With DFT (r2SCAN), we obtain for LaSb2O4Cl in P4/mmm a total spin moment of 0.00 μB/formula unit.

Calculations on LiFe2F6 in P312 with r2SCAN+U (remark: the magnetic order is undecided) yield a magnetic moment of 0.00 μB per formula unit.

With r2SCAN+rVV10, we obtain for CuNi4Se5 in R3m a net magnetic moment of 0.17 μB/formula unit.

Calculations on Mn2FePtPd2 in P4mm with DFT (PBEsol) (remark: not the ground state) yield a total magnetic moment of 11.77 μB per formula unit.

Calculations on Ho11Ni4Al9 in Cmmm with DFT (r2SCAN) (remark: 4f moments left out) yield a magnetic moment per formula unit of 0.00 μB.

With DFT (r2SCAN), we obtain for Na2Dy8Ge6O24(O2) in P-3 (remark: 4f moments left out) a magnetic moment of 0.00 μB per formula unit.

With r2SCAN+rVV10, we obtain for Bi2MgTe4 in R-3m a total magnetic moment per formula unit of 0.00 μB.

With mBEEF, we obtain for Y3VCo8 in R3m a magnetic moment of 10.86 μB/formula unit.